r2SCAN+rVV10 run on C15H11CrNO3 in P-1 finished: shortest H–C distance = 1.08 Å, shortest C–O distance = 1.16 Å, shortest N–C distance = 1.34 Å, nearest-neighbour C–C distance = 1.39 Å, shortest Cr–C distance = 1.81 Å
r2SCAN run on Cs2PtTeO6 in P-3m1 finished: shortest Te–O distance = 1.96 Å, shortest Pt–O distance = 2.04 Å, shortest Cs–O distance = 3.26 Å
r2SCAN run on PuTmBaO6 in P-31c finished: shortest Pu–O distance = 2.00 Å, shortest Tm–O distance = 2.22 Å, shortest Ba–O distance = 2.71 Å
r2SCAN run on Ni6NbHf in P-6m2 finished: nearest-neighbour Ni–Ni distance = 2.44 Å, shortest Hf–Ni distance = 2.58 Å, shortest Nb–Ni distance = 2.58 Å
r2SCAN run on NiFe3 in Immm finished: nearest-neighbour Fe–Fe distance = 2.47 Å, shortest Fe–Ni distance = 2.47 Å
r2SCAN+rVV10 run on LaBaO2I in P21/m finished: shortest La–O distance = 2.22 Å, shortest Ba–O distance = 2.53 Å, shortest La–I distance = 3.55 Å
r2SCAN run on RbHgIrF6 in P312 finished: shortest Ir–F distance = 1.99 Å, shortest Hg–F distance = 2.36 Å, shortest Rb–F distance = 2.80 Å
r2SCAN run on Al5Cu2Sr in Immm finished: shortest Cu–Al distance = 2.37 Å, shortest Sr–Cu distance = 3.23 Å
r2SCAN run on FeCuCa2O3S in P4/nmm finished: shortest Fe–O distance = 1.89 Å, shortest Ca–O distance = 2.23 Å, shortest Cu–S distance = 2.39 Å
r2SCAN+rVV10 run on C14H12MnN6O6 in P21/c finished: shortest Mn–O distance = 2.16 Å
r2SCAN run on In2Cu2RhNiZr2 in P-4m2 finished: shortest Cu–In distance = 2.74 Å, shortest Ni–In distance = 2.74 Å, shortest Zr–Cu distance = 2.75 Å, shortest Zr–Ni distance = 2.75 Å, shortest Zr–Rh distance = 2.78 Å
r2SCAN run on Au4Sn2GeBi in I4/mmm finished: shortest Au–Ge distance = 2.61 Å, shortest Au–Sn distance = 2.81 Å, shortest Au–Bi distance = 2.85 Å
r2SCAN run on LaNiPN in P4/nmm finished: shortest P–N distance = 1.72 Å, shortest Ni–P distance = 2.24 Å, shortest La–N distance = 2.50 Å
r2SCAN run on Zn3Cu8Y in P3m1 finished: nearest-neighbour Cu–Cu distance = 2.38 Å, shortest Cu–Zn distance = 2.68 Å, shortest Y–Cu distance = 2.86 Å
r2SCAN+U run on CuNi2Mn3P6O24 in P1 finished: shortest P–O distance = 1.48 Å, shortest Mn–O distance = 1.81 Å, shortest Cu–O distance = 1.90 Å, shortest Ni–O distance = 2.04 Å
r2SCAN run on Sc3Se4 in Cmmm finished: shortest Sc–Se distance = 2.68 Å